| formula | symmetry | case | theory | remark | result |
|---|---|---|---|---|---|
| Ba2SrIn2 | P-3m1 | - | MACE-MPA-0 (machine-learned potential) | - | E_f -0.32 eV per atom |
| AlWO4 | #65 | - | GW (G0W0@r2SCAN) | - | theoretical smallest valence-to-conduction band separation at the same k-point 1.64 eV; QP weight at the VBM 0.73; QP weight at the CBM 0.73 |
| MgMo2CN2 | #194 | - | DFT (PBEsol) | - | volume per atom 9.8 Å^3/atom |
| C19H14F3OP | #2 | - | r2SCAN+rVV10 | - | average Bader charge of C -0.04 e; average Bader charge of H 0.07 e; average Bader charge of P 3.20 e; average Bader charge of O -1.50 e; average Bader charge of F -0.68 e |
| NiIrSe6 | P-1 | 193Ir Mössbauer spectrum | r2SCAN meta-GGA | - | Ir IS vs. Ir metal -0.63 mm/s |
| SrCu4As2 | R-3m | - | r2SCAN meta-GGA | - | interband part of Im ε(ω) at a photon energy of 3 eV 10; interband part of Im ε(ω) at a photon energy of 5 eV 7.8 |
| a-Si0.09Te0.18Se0.73 | - | - | r2SCAN+rVV10 | a learned potential made the glass | density ρ 4.379 g/cm^3; E 14.177 GPa; mean coordination number 2.240; mean bond distance 2.425 Å; formation energy -0.034 eV per atom |
| MnCuAu14 | #38 | - | r2SCAN meta-GGA | - | theoretical energy gap 0.00 eV |